{"compound": "triclinic CaFeO(AsO4)", "space_group": "P-1", "method": "r2SCAN+U", "cell volume (Z = 2) [Å³]": 194.1, "volume per atom [Å³]": 12.13}
{"compound": "rhombohedral Mg2GdNi9", "space_group": "R-3m", "method": "MACE-MPA-0 (machine-learned potential)", "unit cell volume (hexagonal axes) [Å³]": 481.9, "number of formula units Z": 3}
{"compound": "Ta5VCN5", "space_group": "P3m1", "method": "GGA-PBEsol", "unit-cell volume (12 atoms) [Å³]": 124.7, "volume per atom [Å³]": 10.39}
{"compound": "cubic MoAu2", "space_group": "Fd-3m", "method": "MS2", "cell volume [Å³]": 415.9, "number of formula units Z": 8}
{"compound": "tetragonal KNaH2", "space_group": "P4/mmm", "method": "PET-OMAD-S (machine-learned potential)", "cell volume V [Å³]": 73.06, "number of formula units Z": 1}
{"compound": "D022 VPd3", "space_group": "I4/mmm", "method": "CHGNet 0.3.0 (machine-learned potential)", "remark": "not the ground state", "cell volume (8 atoms) [Å³]": 118.4, "volume per atom [Å³]": 14.80}
{"compound": "rhombohedral PdSnTe2", "space_group": "R-3m", "method": "HSE", "unit cell volume (hexagonal axes, Z = 3) [Å³]": 301.4, "volume per atom [Å³]": 25.12}
{"compound": "orthorhombic Mg4STe3", "space_group": "Amm2", "method": "DFT-LDA", "unit cell volume (16 atoms) [Å³]": 469.6}